With HSE06 hybrid DFT, we obtain for SbIn₃S₄Te₂ (Cm, monoclinic) (ε_[001] = -0.8%, uniaxial) a volume of 33.0 Å³ per atom. Calculations on Zn4SeTe3 (R3m) with HSE06 hybrid DFT yield a volume of 27.5 Å³ per atom. Calculations on Sc₄InGa₂N₇ (R3̄m, rhombohedral) (P = 4.5 GPa) with MACE-MPA-0 (machine-learned potential) yield a volume of 11.0 Å³ per atom. With r²SCAN+rVV10, we obtain for LaCuSiTe₄ (Cc, monoclinic) a volume of 30.4 Å³ per atom.